r2SCAN+rVV10 with HSE06 band edges predicts that a Se-on-Al antisite defect (Se<sub>Al</sub>) in Ag<sub>2</sub>Al<sub>2</sub>Se<sub>3</sub>Te (C2) (remark: further charges may be stable) has a FWHM at 300 K of the luminescence from electron capture by a centre of charge 0 of 0.30 eV.
DFT-r2SCAN predicts that Ag3Sn4 (C2/m) has a density of states at the Fermi level of 0.35 per eV per atom.
DFT-HSE06 predicts that a substitutional vanadium impurity at the Sc site in B<sub>2</sub>InO<sub>6</sub>Sc (R-3) has a (+2/+1) double donor level above the valence band of 0.45 eV, a (+2/+1) double donor level below the conduction band of 5.53 eV, a (+1/0) donor level above the valence band of 1.69 eV, a donor ionization energy (+1/0) of 4.29 eV, an acceptor ionization energy (0/−1) of 4.32 eV and a (0/−1) acceptor level below the conduction band of 1.66 eV.
DFT-PBEsol predicts that a substitutional Sc impurity at the Zr site (Sc<sub>Zr</sub>) in CuGeZr (Pnma) (1 out of 8) has an energy of substitution of -0.03 eV.
r2SCAN+U gives Co<sub>3</sub>CuO<sub>16</sub>P<sub>4</sub> (Pm) an O 2p orbital occupancy per atom of 5.0 and an O 2p-band center vs. VBM (occupied states) of -3.05 eV.
r2SCAN with the coupling to phonons predicts that AsSSc<sub>2</sub> (R-3m) has an electronic specific heat coefficient γ calculated with r2SCAN of 4.59 mJ/(mol K²).
DFT-PBEsol predicts that CoFe<sub>2</sub>Pt<sub>3</sub> (P2/m) has a DOS within ~0.2 eV of E<sub>F</sub> of 0.860 states/eV per atom, a spin polarization near the Fermi level of -53.88 % and a maximum atom-resolved spin moment of 2.887 μB.
DFT-r2SCAN predicts that AuMnNi<sub>4</sub> (F-43m) has a volume dependence of the magnetic moment, ∂ln m/∂ln V of 0.51 and a bulk modulus −V(∂P/∂V) of 178 GPa.